La2MgPt3Si4 (P-4m2) was studied in r2SCAN meta-GGA, where its DOS at EF with SOC equals 0.33 per eV per atom and its cohesive energy including spin-orbit coupling equals 5.41 eV/atom.
Within r2SCAN meta-GGA, V12Ga3Si (Pmmm) is found to have an enthalpy of formation of -0.30 eV/atom.